First-principles data

Crystal & Space group & Functional & Result \\
\hline
D03 GaFe$_{3}$ & - & DFT-r2SCAN & unit-cell volume (16 atoms) 194.6 Å³ \\
A15 GaNb$_{3}$ & Pm-3n, no. 223 & rSCAN & conventional cell volume (Z = 2) 138.9 Å³; volume per atom 17.36 Å³ \\
Hf2Ni3Cu4Cd2Zn & P63mc & DFT-r2SCAN & unit cell volume (Z = 2) 334.6 Å³ \\
Ni$_{2}$PtCo$_{3}$Fe$_{2}$ & Cmmm, no. 65 & DFT (LDA) & unit-cell volume 174.2 Å³; number of atoms in the cell 16 \\
IrB & P-6m2, no. 187 & DFT-HSE06 & cell volume V 21.20 Å³; number of atoms in the cell 2; volume per atom 10.60 Å³ \\
Ti$_{3}$Si$_{3}$N$_{8}$ & P-6, no. 174 & DFT-PBEsol & unit cell volume 168.9 Å³; number of formula units Z 1 \\
PdLi$_{2}$NaH$_{3}$ & P4/mmm, no. 123 & DFT-r2SCAN & unit cell volume 77.00 Å³; number of atoms in the cell 7 \\
TiMo2C2 & P-3m1 & DFT-PBEsol & unit-cell volume 56.05 Å³; number of formula units Z 1 \\
Ca3Th2UN6 & C2/m & DFT-r2SCAN & unit cell volume (Z = 2) 386.4 Å³ \\
AlCu$_{5}$Hf & P4/mmm, no. 123 & DFT-r2SCAN & unit cell volume (Z = 1) 100.3 Å³ \\
ordered Ta$_{1.5}$Nb$_{0.5}$Ru & Amm2, no. 38 & DFT-r2SCAN & cell volume V (12 atoms) 197.9 Å³; volume per atom 16.49 Å³ \\
Fe$_{2}$Mn$_{4}$Si$_{3}$Ge$_{3}$ & Imm2, no. 44 & DFT-PBEsol & cell volume 330.5 Å³; number of formula units Z 2 \\
SnCo$_{3}$Si & Pmc2$_{1}$, no. 26 & DFT-r2SCAN & cell volume (Z = 8) 524.8 Å³ \\
Al$_{6}$As$_{5}$P & Cm, no. 8 & PET-OMat-S (machine-learned potential) & unit cell volume 553.8 Å³; number of atoms in the cell 24 \\
NiGe & Pm-3m, no. 221 & PET-OMAD-S (machine-learned potential) & volume of the unit cell (Z = 1) 25.28 Å³ \\
CdCo$_{3}$N & Pm-3m, no. 221 & DFT-PBEsol & volume of the conventional unit cell (5 atoms) 54.15 Å³ \\